First-principles data

Formula & Space group & Theory & Result \\
\hline
La$_{4}$BaSe$_{6}$ & Cmcm, No. 63 & r2SCAN+rVV10 & mean Bader basin volume (Ba) 27.6 Å³; mean Bader basin volume (La) 23.0 Å³; mean Bader basin volume (Se) 36.3 Å³ \\
ordered W$_{0.5}$Mo$_{0.5}$ & Cm, No. 8 & r²SCAN & mean Bader basin volume (W) 16.4 Å³; mean Bader basin volume (Mo) 15.1 Å³ \\
Li$_{2}$K$_{2}$SiO$_{4}$ & P$\bar{1}$, No. 2 & r²SCAN & mean Bader basin volume (K) 18.9 Å³; mean Bader basin volume (Li) 2.9 Å³; mean Bader basin volume (Si) 2.9 Å³; mean Bader basin volume (O) 17.9 Å³ \\
PaTe$_{3}$ & P2$_{1}$/m, No. 11 & r2SCAN+rVV10 & mean Bader basin volume (Pa) 21.9 Å³; mean Bader basin volume (Te) 36.0 Å³ \\
PdK$_{2}$F$_{4}$ & C2/m, No. 12 & r²SCAN & mean Bader basin volume (K) 18.6 Å³; mean Bader basin volume (Pd) 21.4 Å³; mean Bader basin volume (F) 15.3 Å³ \\
C$_{19}$H$_{12}$ClN$_{5}$O$_{2}$S & P$\bar{1}$, No. 2 & r2SCAN+rVV10 & mean Bader basin volume (C) 9.4 Å³; mean Bader basin volume (H) 6.0 Å³; mean Bader basin volume (O) 13.9 Å³; mean Bader basin volume (N) 15.2 Å³; mean Bader basin volume (S) 23.6 Å³; mean Bader basin volume (Cl) 30.0 Å³ \\
Tl$_{2}$HgSe$_{2}$O$_{6}$ & R$\bar{3}$m, No. 166 & r²SCAN & mean Bader basin volume (Tl) 26.6 Å³; mean Bader basin volume (Hg) 18.2 Å³; mean Bader basin volume (Se) 15.4 Å³; mean Bader basin volume (O) 14.9 Å³ \\
Ti$_{2}$S$_{3}$O$_{12}$ & P$\bar{1}$, No. 2 & r2SCAN+U & mean Bader basin volume (Ti) 8.2 Å³; mean Bader basin volume (S) 3.4 Å³; mean Bader basin volume (O) 15.9 Å³ \\
NbIrS4 & Pmn21 & r2SCAN+rVV10 & mean Bader basin volume (Ir) 15.0 Å³; mean Bader basin volume (Nb) 11.5 Å³; mean Bader basin volume (S) 22.3 Å³ \\
Sc2Ag3In3 & Pmmm & r²SCAN & mean Bader basin volume (Sc) 12.3 Å³; mean Bader basin volume (Ag) 22.5 Å³; mean Bader basin volume (In) 23.8 Å³ \\
Cu$_{3}$PdBa$_{2}$Ge$_{4}$ & P$\bar{4}$m2, No. 115 & r²SCAN & mean Bader basin volume (Ba) 24.6 Å³; mean Bader basin volume (Pd) 20.6 Å³; mean Bader basin volume (Cu) 16.4 Å³; mean Bader basin volume (Ge) 21.3 Å³ \\
Sr2ZnGeSi2 & P63/mmc & r²SCAN & mean Bader basin volume (Sr) 19.7 Å³; mean Bader basin volume (Zn) 19.6 Å³; mean Bader basin volume (Ge) 30.0 Å³; mean Bader basin volume (Si) 26.8 Å³ \\
Ca2NiRhSn2 & Pmc21 & r²SCAN & mean Bader basin volume (Ca) 14.0 Å³; mean Bader basin volume (Ni) 20.4 Å³; mean Bader basin volume (Rh) 26.2 Å³; mean Bader basin volume (Sn) 26.7 Å³ \\
MoSc$_{2}$BiO$_{8}$ & Cmmm, No. 65 & r²SCAN & mean Bader basin volume (Bi) 14.7 Å³; mean Bader basin volume (Sc) 8.5 Å³; mean Bader basin volume (Mo) 8.6 Å³; mean Bader basin volume (O) 13.6 Å³ \\
SrSnSb2 & I4/mcm & r2SCAN+rVV10 & mean Bader basin volume (Sr) 20.5 Å³; mean Bader basin volume (Sn) 26.3 Å³; mean Bader basin volume (Sb) 38.7 Å³ \\
Ba6Cd2In & Fmmm & r²SCAN & mean Bader basin volume (Ba) 43.5 Å³; mean Bader basin volume (Cd) 54.8 Å³; mean Bader basin volume (In) 58.5 Å³ \\
Pd$_{3}$NiTi$_{2}$HfAs$_{4}$ & Pm, No. 6 & r²SCAN & mean Bader basin volume (Hf) 13.5 Å³; mean Bader basin volume (Ti) 10.6 Å³; mean Bader basin volume (Ni) 13.3 Å³; mean Bader basin volume (Pd) 17.5 Å³; mean Bader basin volume (As) 20.2 Å³ \\
PuRhPbO$_{6}$ & P$\bar{3}$1c, No. 163 & r2SCAN+U & mean Bader basin volume (Pb) 21.8 Å³; mean Bader basin volume (Rh) 11.5 Å³; mean Bader basin volume (Pu) 13.4 Å³; mean Bader basin volume (O) 14.2 Å³ \\
Ag6InGa2 & P-1 & r²SCAN & mean Bader basin volume (Ag) 18.3 Å³; mean Bader basin volume (In) 19.5 Å³; mean Bader basin volume (Ga) 15.8 Å³ \\
Ni$_{4}$Y$_{3}$Si$_{4}$ & Immm, No. 71 & r²SCAN & mean Bader basin volume (Y) 14.1 Å³; mean Bader basin volume (Ni) 14.4 Å³; mean Bader basin volume (Si) 18.7 Å³ \\
AgGe$_{4}$Te$_{5}$ & I4/mmm, No. 139 & r2SCAN+rVV10 & mean Bader basin volume (Ag) 20.2 Å³; mean Bader basin volume (Ge) 19.6 Å³; mean Bader basin volume (Te) 31.4 Å³ \\
Ru$_{6}$Zr$_{5}$Sb & Immm, No. 71 & r²SCAN & mean Bader basin volume (Zr) 12.9 Å³; mean Bader basin volume (Ru) 20.4 Å³; mean Bader basin volume (Sb) 19.1 Å³ \\
IrYO$_{5}$ & C2/c, No. 15 & r²SCAN & mean Bader basin volume (Y) 12.4 Å³; mean Bader basin volume (Ir) 10.4 Å³; mean Bader basin volume (O) 14.8 Å³ \\
ScAgTe$_{2}$O$_{8}$ & Cmmm, No. 65 & r²SCAN & mean Bader basin volume (Ag) 15.6 Å³; mean Bader basin volume (Sc) 8.7 Å³; mean Bader basin volume (Te) 9.4 Å³; mean Bader basin volume (O) 13.5 Å³ \\
MnZnN & Cm, No. 8 & r²SCAN & mean Bader basin volume (Zn) 14.7 Å³; mean Bader basin volume (Mn) 9.7 Å³; mean Bader basin volume (N) 11.1 Å³ \\
SnMg$_{3}$Br$_{8}$ & R$\bar{3}$m, No. 166 & r2SCAN+rVV10 & mean Bader basin volume (Mg) 6.1 Å³; mean Bader basin volume (Sn) 22.1 Å³; mean Bader basin volume (Br) 37.6 Å³ \\
W$_{2}$NbSi$_{6}$ & C222, No. 21 & r²SCAN & mean Bader basin volume (Nb) 13.0 Å³; mean Bader basin volume (W) 15.3 Å³; mean Bader basin volume (Si) 13.3 Å³ \\
Ga$_{4}$HgP$_{4}$Se & R3m, No. 160 & r²SCAN & mean Bader basin volume (Hg) 24.8 Å³; mean Bader basin volume (Ga) 15.0 Å³; mean Bader basin volume (P) 26.0 Å³; mean Bader basin volume (Se) 27.9 Å³ \\
BaZrS3 & Cc & r2SCAN+rVV10 & mean Bader basin volume (Ba) 27.4 Å³; mean Bader basin volume (Zr) 12.1 Å³; mean Bader basin volume (S) 29.4 Å³ \\
orthorhombic PuBaO$_{3}$ & - & r2SCAN+U & mean Bader basin volume (Ba) 24.0 Å³; mean Bader basin volume (Pu) 15.9 Å³; mean Bader basin volume (O) 14.9 Å³ \\
MoZrSr$_{2}$O$_{6}$ & P2$_{1}$/c, No. 14 & r2SCAN+U & mean Bader basin volume (Sr) 16.2 Å³; mean Bader basin volume (Zr) 9.8 Å³; mean Bader basin volume (Mo) 10.4 Å³; mean Bader basin volume (O) 13.6 Å³ \\
Zn$_{2}$YCeAs$_{2}$O$_{2}$ & P4mm, No. 99 & r²SCAN & mean Bader basin volume (Ce) 18.7 Å³; mean Bader basin volume (Y) 14.2 Å³; mean Bader basin volume (Zn) 13.9 Å³; mean Bader basin volume (As) 28.0 Å³; mean Bader basin volume (O) 13.0 Å³ \\